| crystal | symmetry | functional | result |
|---|---|---|---|
| Rb12K12AgO6Cl11 | C2, monoclinic | r²SCAN+rVV10 | cell volume 2558 Å³; number of formula units Z 2; volume per atom 30.45 Å³ |
| Fe6AlSnC2 | I4/mmm, tetragonal | DFT (r2SCAN) | unit cell volume (Z = 2) 227.3 Å³ |
| Fe5Ni6Al | Immm, orthorhombic | EAM (force field) | unit cell volume (24 atoms) 279.7 Å³ |
| Hf7Ge8 | P21, monoclinic | DFT-PBEsol | cell volume (Z = 2) 558.6 Å³ |
| ZrMnGa2 | Cmmm, orthorhombic | PET-OMat-S (machine-learned potential) | unit cell volume (16 atoms) 269.5 Å³; volume per atom 16.84 Å³ |
| Hf5NbFe4 | P4/mmm, tetragonal | DFT (r2SCAN) | unit cell volume (Z = 1) 162.0 Å³ |
| Ni6SnSb | P-6m2, hexagonal | DFT (r2SCAN) | unit cell volume 100.3 Å³; number of atoms in the cell 8 |
| Cu4Ni5O9 | C2/m, monoclinic | DFT (r2SCAN) | unit-cell volume 340.2 Å³; number of formula units Z 2 |
| LiAgSc2Se4 | I-4, tetragonal | r²SCAN+D3(BJ) | cell volume V 422.6 Å³; number of atoms in the cell 16 |
| Ti5NbC3N3 | P3m1, trigonal | DFT-PBEsol | unit-cell volume 117.6 Å³; number of atoms in the cell 12 |
| Au2GaBS4 | I-4, tetragonal | r²SCAN+D4 | unit cell volume (Z = 2) 292.3 Å³ |
| C12H20OS4 | P-1, triclinic | r²SCAN+rVV10 | cell volume V (Z = 2) 703.0 Å³ |
| Sc5O2 | C2/c, monoclinic | DFT (r2SCAN) | unit cell volume (28 atoms) 467.6 Å³; volume per atom 16.70 Å³ |
| Al2Mo2AgCu3 | P4mm, tetragonal | PET-OMat-S (machine-learned potential) | unit cell volume (8 atoms) 113.8 Å³; volume per atom 14.23 Å³ |
| Mn7V5O16 | P-1, triclinic | r²SCAN+U | unit cell volume 632.8 Å³; number of formula units Z 2; volume per atom 11.30 Å³ |
| TaVO5 | I4mm, tetragonal | DFT-PBEsol | volume of the conventional unit cell 238.4 Å³; number of atoms in the cell 14 |